{"formula": "Zn₂GaAl₃", "sg": "P6₃/mmc, hexagonal", "xc": "r2SCAN meta-GGA", "volume of the unit cell [Å³]": 187.3, "number of formula units Z": 2, "volume per atom [Å³]": 15.61}
{"formula": "Ba₂HfTaO₆", "sg": "Fm3̄m, cubic", "xc": "DFT-LDA", "volume of the unit cell [Å³]": 543.2, "number of formula units Z": 4}
{"formula": "BaCu₂CoSe₄", "sg": "Ama2, orthorhombic", "xc": "r2SCAN meta-GGA", "volume of the unit cell [Å³]": 785.0, "number of formula units Z": 4, "volume per atom [Å³]": 24.53}
{"formula": "Zr₆FeCu₅", "sg": "Immm, orthorhombic", "xc": "r2SCAN meta-GGA", "volume of the unit cell [Å³]": 407.3, "number of formula units Z": 2}
{"formula": "AlO(NO3)", "sg": "Pbca", "xc": "r2SCAN+rVV10", "volume of the unit cell [Å³]": 505.4, "number of atoms in the cell": 48}
{"formula": "TiRhCoAl", "sg": "P4mm, tetragonal", "xc": "PET-OMat-S (machine-learned potential)", "volume of the unit cell [Å³]": 53.83, "number of atoms in the cell": 4, "volume per atom [Å³]": 13.46}
{"formula": "rock-salt RbF", "sg": "Fm3̄m, cubic", "xc": "DFT (PBEsol)", "volume of the unit cell (8 atoms) [Å³]": 176.5}
{"formula": "rhombohedral Sb", "xc": "PET-OMAD-S (machine-learned potential)", "volume of the unit cell (hexagonal axes) [Å³]": 178.5, "number of atoms in the cell": 6, "volume per atom [Å³]": 29.75}